{"formula": "cubic SrF2(110)/face-centered cubic Pt(110) junction", "xc": "r²SCAN+rVV10", "remark": "an idealized interface; this method failed its lab check", "inverse interfacial capacitance density including ionic relaxation [m²/F]": 0.0, "interface contribution to EOT (relaxed ions) [Å]": 0.0}
{"formula": "Ni3Cu", "sg": "P-6m2", "xc": "DFT (r2SCAN)", "product of resistivity and electron mean free path along the least favourable axis [×10⁻¹⁶ Ω m²]": 12.4, "spin polarization P of the electric current [%]": 55}
{"formula": "1L-PdSe2 in contact with RuO2(110)", "xc": "r²SCAN+rVV10 with HSE06 band edges", "remark": "this method failed a lab check: a barrier's change between two contacts, against spectra", "barrier height Φ_Bn [eV]": 1.26, "barrier height Φ_Bp [eV]": 0.981}
{"formula": "Mg3Ag7Zn2", "sg": "No. 139", "xc": "DFT (r2SCAN)", "optical absorption per unit volume of a small spherical particle in water between 400 and 700 nm [μm²/μm³]": 19, "optical absorption per unit volume of a small spherical particle in water between 700 and 1350 nm [μm²/μm³]": 0.86}
{"formula": "ZrMnCoGe", "sg": "F-43m", "case": "+3% biaxial strain in the (001) plane, other dimensions held", "xc": "TASK", "remark": "doubtful: the gap is so narrow that the bands may be crossed or inverted", "calculated energy band gap [eV]": 0.14}
{"formula": "MnHf(AsO4)2", "sg": "No. 119", "xc": "r²SCAN+U", "vibrational free energy at 50 K [meV atom⁻¹]": 74, "vibrational free energy at 100 K [meV atom⁻¹]": 72, "vibrational free energy at 200 K [meV atom⁻¹]": 64, "vibrational free energy at 298 K [meV atom⁻¹]": 48, "vibrational free energy at 600 K [meV atom⁻¹]": -36, "vibrational free energy at 1000 K [meV atom⁻¹]": -200}
{"formula": "Sc4Mg5Pd2", "sg": "No. 10", "xc": "DFT (r2SCAN)", "atomic volume [Å^3/atom]": 22.1}
{"formula": "Y3Sc2Al3O12 garnet", "case": "geometry optimized with r2SCAN", "xc": "G₀W₀@PBE", "calculated min. direct gap [eV]": 6.77, "experiment": "band gap = 6.0 eV (garnet, 298 K)"}
{"formula": "Ni2ZnGa", "sg": "No. 123", "xc": "DFT (r2SCAN)", "bare plasma frequency ω_pl [eV]": 6.55, "root mean square (RMS) electron velocity on the Fermi surface [×10⁵ m/s]": 5.20, "bulk resistivity × electron mean free path [×10⁻¹⁶ Ω m²]": 7.66, "ω_p,min [eV]": 5.86, "ω_p,max [eV]": 7.75, "product of bulk resistivity and mean free path (ρ_0λ) along the optimal axis [×10⁻¹⁶ Ω m²]": 6.73}
{"formula": "La5YAu4Zn2", "sg": "No. 107", "xc": "AM05", "remark": "doubtful: it includes the strain energy of another functional's geometry", "formation energy [eV per atom]": -0.53}
{"formula": "Ag2MgSnSe4", "sg": "I-42m", "case": "(001) surface", "xc": "r²SCAN+rVV10", "remark": "may be polar", "surface energy γ [J/m^2]": 1.02}
{"formula": "Ti6Be23", "sg": "No. 225", "xc": "DFT (r2SCAN)", "magnetic moment per atom [Bohr magnetons per atom]": 0.10}